First-principles data

At the r²SCAN+rVV10 shifted to the HSE06 gap level, alpha-K2Hg3Sn2S8 shows a na(589 nm) of 2.53, a b-axis refractive index at 589 nm of 2.54 and a c-axis refractive index at 589 nm of 2.25.